Simulation summary

r2SCAN run on Y4AsP2S (P2/m) finished: ωp = 4.0 eV, root-mean-square Fermi velocity = 0.82 ×10⁶ m/s, electronic density of states N(EF) for both spin directions = 0.21 per eV per atom, λe-ph = 0.19, electron-phonon coupling parameter for transport = 0.23, phonon energy at which the cumulative transport electron-phonon coupling reaches half its total = 22 meV
optB88-vdW run on paraelectric SbSI (Pnma) finished: elastic stiffness constant C11 = 30.4 GPa, elastic stiffness constant C13 = 10.4 GPa